Within r²SCAN, Nb$_5$W$_4$Mn intermetallic [P4/mmm] is found to have a real part of the relative permittivity at 633 nm of -4.2 and an imaginary part of the dielectric constant at a wavelength of 633 nm of 22.

hexagonal DyO$_3$H$_3$ [P6$_3$/m] was studied in r²SCAN, where its Dy root mean square displacement (1D RMSD) at 298 K equals 0.075 Å, its O root mean square displacement (1D RMSD) at 298 K equals 0.094 Å and its H root mean square displacement (1D RMSD) at 298 K equals 0.186 Å.